formula  space group  method  result
KCu2(SeO4)2(OH)2  No. 12  HSE06  maximum absolute local magnetic moment on Cu (atomic-sphere integration) 0.66 μB
Pb2HfTiO6  No. 146  GGA-PBEsol  bulk modulus 38 GPa
LiSrP  No. 129  PET-MAD-S 1.6 (machine-learned potential)  wavenumber of the lowest-lying optical phonon at the Brillouin zone centre (negative if imaginary) 101.7 cm^-1
Ba4LaTa10O30  Imm2  r²SCAN  electronic density of states N(EF) with SO coupling 0.10 per eV per atom